## C17H16N2 (space group No. 2), V_H, on the 2i (0.44, 0.54, 0.37) site
r2SCAN+rVV10 with HSE06 band edges results
ε(+1/0) − Ev: 1.06 eV
donor ionization energy (+1/0): 2.52 eV

## Na5Hf2F13 (space group C2/m), Sc on Hf's site
HSE06 hybrid DFT results
remark: further charges may be stable
acceptor ionization energy (0/−1): 1.89 eV
Ec − ε(0/−1): 7.13 eV

## Mg4Se3S (space group Pmn21), Se vacancy, site 2a at 0 0.16 0.62
r2SCAN+rVV10 with HSE06 band edges results
remark: further charges may be stable
ε(+2/0) − Ev: 2.15 eV
Ec − ε(+2/0): 1.71 eV

## Ag2CdZn3Ga2S8 (space group P1), interstitial H
r2SCAN with HSE06 band edges results
ε(+1/−1) − Ev: 2.00 eV
Ec − ε(+1/−1): 0.66 eV